wurtzite boron nitride
functional: GGA-PBEsol
cell volume V: 23.54 Å³
number of formula units Z: 2

Ti$_3$BN in Cmcm, no. 63
functional: GGA-PBEsol
cell volume V (Z = 4): 225.8 Å³

zinc-blende manganese(II) telluride
functional: SCAN
cell volume V: 254.6 Å³
number of atoms in the cell: 8

Sb2Se3 in R-3c
functional: r²SCAN
cell volume V (hexagonal axes, 30 atoms): 926.4 Å³

La$_2$PtN$_2$ in I4/mmm, no. 139
functional: r²SCAN+rVV10+SOC
cell volume V: 176.6 Å³
number of atoms in the cell: 10

NaLaAu$_2$ in Cmcm, no. 63
functional: GGA-PBE
cell volume V: 412.8 Å³
number of formula units Z: 4

Mn$_3$Pb in P6$_3$/mmc, no. 194
functional: r²SCAN
remark: doubtful
cell volume V: 145.5 Å³
number of atoms in the cell: 8

RbAg$_3$Cu$_4$Al$_8$Te$_{16}$ in I-4, no. 82
functional: HSEsol
cell volume V: 1877 Å³
number of atoms in the cell: 64

BaHf$_6$N$_8$ in Pmm2, no. 25
functional: r²SCAN+rVV10
cell volume V: 421.2 Å³
number of atoms in the cell: 30

monoclinic InGaAl4N6 in Cm
functional: PET-MAD-S 1.6 (machine-learned potential)
cell volume V: 272.8 Å³
number of formula units Z: 2
volume per atom: 11.37 Å³

ZrSnSe$_4$ in C2/m, no. 12
functional: PBE+D3(BJ)
cell volume V (12 atoms): 302.5 Å³
volume per atom: 25.21 Å³

Na$_4$Cu$_2$PSb in Amm2, no. 38
functional: PET-OMat-S (machine-learned potential)
cell volume V: 358.3 Å³
number of formula units Z: 2

Pb$_6$S$_3$Se$_2$Te in P3m1, no. 156
functional: r²SCAN+rVV10
cell volume V (12 atoms): 418.4 Å³

MnP-type NiSi in Pnma
functional: r²SCAN
cell volume V: 95.17 Å³
number of atoms in the cell: 8

Ni3Zn2Al2 in R-3m
functional: r²SCAN
cell volume V (hexagonal axes, Z = 3): 268.0 Å³

MnFeZn$_4$ in P4/mmm, no. 123
functional: HSE
remark: doubtful
cell volume V: 86.95 Å³
number of atoms in the cell: 6
volume per atom: 14.49 Å³